Calculated properties

* Hf-Ta-Mo compound HfTa2Mo [Immm]: r2SCAN meta-GGA wavelength of the dip in R(λ) 500 nm, reflectivity at the bottom of the spectral dip 47 %
* CoCrO3 (cobalt chromium oxide) [R3c]: r2SCAN meta-GGA largest atom-resolved magnetic moment 2.35 Bohr magnetons, magnetisation μ0M 0.77 T, lowest energy among non-FM spin configurations, referenced to FM 17 meV per magnetic atom
* LiRh2O4 (lithium rhodium oxide) [P2/m]: r2SCAN meta-GGA largest atom-resolved magnetic moment 0.20 Bohr magnetons, magnetisation μ0M 0.00 T, Fermi-level spin polarization magnitude 0.00 %, lowest energy among non-FM spin configurations, referenced to FM -6 meV per magnetic atom
* Sr3Ca4Sn3N2 (strontium calcium tin nitride) [Cmmm]: r2SCAN meta-GGA C44 31.7 GPa, C55 38.9 GPa, C66 46.6 GPa
* Ca-Ni-In compound CaNiIn [Pnma]: r2SCAN meta-GGA Vzz at the Ca nucleus 1.36 ×10²¹ V/m², asymmetry parameter of the electric field gradient at Ca 0.10, Ca quadrupolar coupling magnitude 1.35 MHz, highest Ca NQR frequency 0.288 MHz, Vzz at the Ni nucleus 1.53 ×10²¹ V/m², asymmetry parameter of the electric field gradient at Ni 0.41
* Sn4F4I3Br [Cm]: rVV10 hole effective mass (harmonic mean over directions) 0.854 mₑ
* Ni-Cu compound Ni7Cu2 [P-31m], under 12 GPa pressure: DFT-LDA total magnetic moment per atom 0.36 μ_B/atom
* BiTaSe2 (bismuth tantalum selenide) [P-6m2]: r2SCAN+rVV10 atomic volume 23.9 A^3/atom
* Hf-Ir-Cu compound Hf2IrCu [Fm-3m]: r2SCAN meta-GGA Drude plasma frequency 4.44 eV, Fermi velocity vF (rms) 4.37 ×10⁵ m/s, ρλ 11.7 ×10⁻¹⁶ Ω m²
* Sr5Bi2OTe [P4/mmm], under 4.5 GPa pressure: DFT (PBEsol) hole effective mass (harmonic mean over directions) 0.140 mₑ
* La-Mg-Cu-Ga compound La2MgCu4Ga3 [P-4m2]: r2SCAN meta-GGA real part of the relative permittivity at 633 nm -5.3, imaginary part of the dielectric function at 633 nm 12
* alpha-ZnMoO4, Ni atom occupying a Zn lattice site: the study of a defect in HSE06 (with r2SCAN's lattice and size correction) EC − ED (HSE06) 4.50 eV, defect acceptor ionization energy EA − EV calculated with HSE06 5.02 eV, HSE06 depth of the defect's deepest level from the nearer band edge 0.80 eV